* ScGa3N4 (P-6m2): PBE unit-cell volume 95.57 Å³, number of formula units Z 1
* orthorhombic K2TaNbO6 (Amm2): SevenNet-l3i5 (machine-learned potential) unit cell volume (20 atoms) 268.0 Å³
* rhombohedral BaCaPt3Cu (R3m): HSE06 volume of the unit cell (hexagonal axes) 353.0 Å³, number of atoms in the cell 18, volume per atom 19.61 Å³
* rhombohedral Cs2SrS2O8 (R-3m): SevenNet-l3i5 (machine-learned potential) unit cell volume (hexagonal axes) 685.8 Å³, number of formula units Z 3
* orthorhombic MoBr2F (Cmcm): r2SCAN+U+rVV10 unit cell volume 410.9 Å³, number of formula units Z 4
* RbLi6Se3 (P-3m1): r²SCAN volume of the unit cell (Z = 2) 471.8 Å³
* rhombohedral IrPt2NiSi2 (R-3m): LDA unit cell volume (hexagonal axes) 260.2 Å³, number of formula units Z 3, volume per atom 14.45 Å³
* CuSbSe2 (F-43m): r²SCAN conventional cell volume 1570 Å³, number of formula units Z 16
* tetragonal Sr2SnAgN (P4/mmm): PBEsol volume of the conventional unit cell (Z = 1) 120.0 Å³
* monoclinic LiDyO2 (P21/c): r²SCAN cell volume 207.0 Å³, number of atoms in the cell 16
* tetragonal Zr6WPt (I4/mmm): r²SCAN unit cell volume 331.9 Å³, number of formula units Z 2
* orthorhombic Hf5Mo (Cmmm): r²SCAN unit cell volume 253.1 Å³, number of formula units Z 2
* rhombohedral CoFe (R-3m): MACE-MPA-0 (machine-learned potential) cell volume (hexagonal axes) 69.49 Å³, number of formula units Z 3
* rocksalt tin antimonide (Fm-3m): PET-OMat-S (machine-learned potential) volume of the conventional unit cell 236.0 Å³, number of atoms in the cell 8
* tetragonal InAlPSb (P-4m2): TPSS conventional cell volume 221.6 Å³, number of formula units Z 2, volume per atom 27.70 Å³
* cubic MgPdTe (F-43m): r²SCAN unit cell volume 257.4 Å³, number of atoms in the cell 12